Calculated properties

orthorhombic CoPt (space group Amm2) | DFT-r2SCAN (remark: another spin order may be lower) | magnetic moment: 2.41 μB per formula unit
tetragonal MnFeAgAl₃ (space group I4/mmm) | N12 (remark: another spin order may be lower) | magnetic moment: 1.98 μB per formula unit
InGa2SnO6 (space group Pnnm) | DFT-r2SCAN | magnetic moment: 0.00 μB per formula unit
Mg10Sn3B7 (space group P-3) | DFT-r2SCAN | magnetic moment: 0.00 μB per formula unit
tetragonal LiLuO₂ (space group I4₁/amd) | rev-vdW-DF2 | magnetic moment: 0.00 μB per formula unit
monoclinic Al₂RuFeO₆ (space group C2/m) | DFT-PBE (remark: another spin order may be lower) | magnetic moment: 2.83 μB per formula unit
rutile-type NiF₂ | r²SCAN+U | magnetic moment: 0.00 μB per formula unit
Ta5Fe6Al (space group Immm) | DFT-r2SCAN | magnetic moment: 0.00 μB per formula unit